Formula & Symmetry & Method & Result \\
\hline
Ge1 Mo1 Si5 W2 & Cm, No. 8 & DFT (PBEsol) & unit cell volume (18 atoms) 244.6 Å³ \\
Rb3Ba7Ni5Ir5O30 & R3m & r2SCAN meta-GGA & unit cell volume (hexagonal axes, Z = 3) 2018 Å³ \\
Sr2Rh5B4 & Fmmm & r2SCAN meta-GGA & unit cell volume (44 atoms) 628.3 Å³; volume per atom 14.28 Å³ \\
CdZn4S3Te2 & Imm2 & HSE06 hybrid DFT & unit cell volume 488.2 Å³; number of formula units Z 2 \\
K1 N2 Ta1 & I-42d, No. 122 & r2SCAN meta-GGA & unit cell volume (Z = 4) 293.6 Å³ \\
Be3La2As4 & P-6m2 & MACE-MPA-0 (machine-learned potential) & unit cell volume (Z = 1) 220.2 Å³; volume per atom 24.46 Å³ \\
Au1 Pd2 Pt1 Zn1 & Cmcm, No. 63 & r²SCAN+SOC & unit cell volume 300.6 Å³; number of formula units Z 4 \\
Mo1 N2 Zr1 & P-6m2, No. 187 & optB88-vdW & unit cell volume 44.29 Å³; number of formula units Z 1 \\
Br1 F5 Sn3 & P21/c, No. 14 & r2SCAN meta-GGA & unit cell volume (Z = 4) 703.8 Å³ \\
Cd2 Te3 Zn1 & Cmc21, No. 36 & DFT (PBEsol) & unit cell volume (Z = 4) 767.8 Å³; volume per atom 31.99 Å³ \\
kyanite (Al2SiO5) & P-1 & DFT (PBE) & unit cell volume (32 atoms) 304.6 Å³ \\
HfZrTi2O8 & P-1 & AM05 & unit cell volume (12 atoms) 137.4 Å³ \\
Ca1 F4 Mg1 & P4/mmm, No. 123 & PET-OMat-S (machine-learned potential) & unit cell volume (6 atoms) 73.09 Å³; volume per atom 12.18 Å³ \\
Ge1 Pt2 Si1 Ta2 & Pmc21, No. 26 & HSE06 hybrid DFT & unit cell volume 185.3 Å³; number of formula units Z 2 \\
Ge1 Si1 W2 & P-6m2, No. 187 & r2SCAN meta-GGA & unit cell volume 61.31 Å³; number of formula units Z 1 \\
Co1 Mn1 Pt3 & Cmcm, No. 63 & r2SCAN meta-GGA & unit cell volume (Z = 4) 286.2 Å³ \\
Al1 Ga2 P3 & Cmc21, No. 36 & MACE-MPA-0 (machine-learned potential) & unit cell volume 503.0 Å³; number of atoms in the cell 24 \\
Br6 Na1 Pa1 & C2/m, No. 12 & r²SCAN+rVV10 & unit cell volume 539.5 Å³; number of atoms in the cell 16 \\
GeSi7 & P3m1 & PET-OMAD-S (machine-learned potential) & unit cell volume (8 atoms) 162.5 Å³ \\
Fe9 Ir5 Ni2 & P4/mmm, No. 123 & r2SCAN meta-GGA & unit cell volume (Z = 1) 206.2 Å³ \\
1T-TiTe2 & P-3m1, No. 164 & r²SCAN+rVV10 & unit cell volume 82.28 Å³; number of formula units Z 1; volume per atom 27.43 Å³ \\
Ag1 In1 Te2 & P3m1, No. 156 & MACE-MPA-0 (machine-learned potential) & unit cell volume 140.8 Å³; number of formula units Z 1; volume per atom 35.20 Å³ \\
bcc Fe & - & DFT (PBEsol) & unit cell volume (2 atoms) 21.94 Å³; volume per atom 10.97 Å³ \\
O3 Sr1 Ti1 & P4mm, No. 99 & r2SCAN meta-GGA & unit cell volume (5 atoms) 59.77 Å³; volume per atom 11.95 Å³ \\